Simulation summary

Ra3Mg2Hg in #164
functional: DFT-r2SCAN
volume of the conventional unit cell: 259.7 Å³
number of formula units Z: 1

NiInGaF6 in #149
functional: r2SCAN+U
volume of the conventional unit cell: 141.4 Å³
number of atoms in the cell: 9

K2AgCuCl6 in #14
functional: r2SCAN+rVV10
volume of the conventional unit cell: 473.6 Å³
number of atoms in the cell: 20

MgMo4AlC2 in P-6m2
functional: r2SCAN+SOC
volume of the conventional unit cell (8 atoms): 110.2 Å³